NbRuB(311) surface [#51] by r²SCAN (remark: on (311), with the saddle 0.78 eV below the gas) -> r²SCAN barrier height E$_b$ for dissociative chemisorption of gaseous H$_2$O 0.00 eV